{"compound": "orthorhombic NiGe (nickel germanide)", "space_group": "Cmcm, #63", "method": "r²SCAN", "net magnetic moment μ [Bohr magnetons per atom]": 0.00}